DFT results

Cl5LiNaY (C2/c, monoclinic)
functional: r2SCAN+rVV10
hole mass mh at 8 degrees from [10−1]: 3.7 m0
b-axis hole effective mass: 5.0 m0
hole mass mh at 17 degrees from [101]: 5.7 m0

Cd31PoS8Se24 (Cm, monoclinic)
functional: HSEsol
formation enthalpy: -0.69 eV/atom

In2O5P (P-1, triclinic), In vacancy (V_In), 2i site at (0.07, 0.29, 0.01)
functional: r2SCAN with HSE06 band edges
remark: further charges may be stable
number of unpaired electrons per defect of charge +1: 0.00
number of unpaired electrons per defect of charge 0: 1
number of unpaired electrons per defect of charge -1: 0.00
number of unpaired electrons per defect of charge -2: 1
number of unpaired electrons per defect of charge -3: 0.00

B2O3 (boron trioxide) (I2_13, cubic)
functional: DFT-r2SCAN
magnetic moment per atom: 0.00 μ_B/atom